First-principles data

Ca3Co2Cu2P4 (P-3m1) was studied in r2SCAN meta-GGA, where its average partial charge on calcium by Bader partitioning equals 1.42 e, its average partial charge on cobalt by Bader partitioning equals 0.21 e, its average partial charge on copper by Bader partitioning equals -0.13 e and its average partial charge on phosphorus by Bader partitioning equals -1.10 e.

Within r2SCAN meta-GGA, tetragonal SrMg2In4 (I4/mmm, tetragonal) is found to have an average partial charge on strontium by Bader partitioning of 1.33 e and an average partial charge on indium by Bader partitioning of -0.91 e.

TiPt5Zn2 (I4/mmm) was studied in r2SCAN meta-GGA, where its average partial charge on titanium by Bader partitioning equals 1.70 e, its average partial charge on platinum by Bader partitioning equals -0.59 e and its average partial charge on zinc by Bader partitioning equals 0.63 e.

tetragonal Ta5Ir4Au (P4/mmm, tetragonal) was studied in r2SCAN meta-GGA, where its average partial charge on tantalum by Bader partitioning equals 1.24 e, its average partial charge on iridium by Bader partitioning equals -1.30 e and its average partial charge on gold by Bader partitioning equals -1.02 e.